Calculated properties

PBEsol+DMFT predicts that CoLiPbZr in P4_222 has an electronic heat capacity coefficient γ of 14.252 mJ/(mol K²).
PET-OMat, harmonic, at constant volume, on a structure that the potential relaxed and DFT didn't predicts that NiO3SrZn in Pmmm has a harmonic heat capacity at 298 K by a learned potential of 129.0 J/(mol K).
PBEsol+DMFT predicts that TiIrCuAl5 in P3m1 (+2% biaxial strain in the (0001) plane) has an electronic heat capacity coefficient γ of 10.784 mJ/(mol K²).
a learned potential, harmonic, on a structure that the potential relaxed and DFT didn't predicts that BiLuO3 in R3c has a ratio of the lowest phonon gap's upper edge to its lower (1 if there is no gap) by a learned potential of 1.04, a zero-point energy by a learned potential of 52.2 meV per atom and a vibrational entropy at 298 K by a learned potential of 131.5 J/(mol K).